Computed values

[r2SCAN+rVV10] monoclinic K₂Mg₃Cl₈ (C2/m), at 300 K: lattice thermal conductivity (κl) along [100] = 1.3 W/(m K), lattice thermal conductivity along the b axis = 1.6 W/(m K), c-axis phonon thermal conductivity kph = 2.0 W/(m K)
[r2SCAN meta-GGA] tetragonal ScTcO₄ (I4₁md): total magnetic moment per atom = 0.33 μB per atom
[rev-vdW-DF2] monoclinic niobium diselenide (NbSe₂) (C2/m): average DOS within approximately ±0.4 eV of the Fermi level = 0.545 states/eV per atom
[r2SCAN meta-GGA] Na3Y2US6 (C2/m): convex hull distance ΔE_hull = 8 meV per atom, cohesion energy = 4.90 eV atom⁻¹, density = 4.04 g/cm³, formation enthalpy with spin-orbit coupling = -2.000 eV atom⁻¹
[HSE06 hybrid DFT] monoclinic BaCF (C2/m), +2.4% biaxial strain in the (001) plane, other dimensions held: theoretical band-gap energy = 4.63 eV
[r2SCAN+rVV10] Ca₃Ti₂O₇(100)/Ca₂GeO₄(010) junction: work of separation = 1.03 J m-2, d_min (film–substrate) = 2.11 Å, dipole-induced potential shift at the interface = -0.03 eV
[r2SCAN+rVV10] PtS₂/PtTeS van der Waals heterostructure: adhesion energy = 15.23 meV Å⁻², interlayer distance = 3.256 Å, interface dipole (ID) = -0.122 eV
[r2SCAN meta-GGA] Ruddlesden-Popper barium orthoplumbate: average electron effective mass = 0.48 mₑ
[r2SCAN meta-GGA] tetragonal RhPdZn₂ (P4/mmm): optical absorption per unit volume of a small spherical particle in water between 400 and 700 nm = 18 μm²/μm³, optical absorption per unit volume of a small spherical particle in water between 700 and 1350 nm = 6.0 μm²/μm³
[r2SCAN meta-GGA] tetragonal SrPd₂As₂ (I4/mmm): optical absorption per unit volume of a small spherical particle in water between 400 and 700 nm = 28 μm²/μm³, optical absorption per unit volume of a small spherical particle in water between 700 and 1350 nm = 6.5 μm²/μm³
[r2SCAN meta-GGA] ZrMnSn (P63/mmc): worst-axis ρ0λ = 22.9 ×10⁻¹⁶ Ω m², transport spin polarization Pt = 12 %
[optB88-vdW+SOC] tetragonal UPt₂Si₂ (I4/mmm): total magnetic moment per atom = 0.00 μB per atom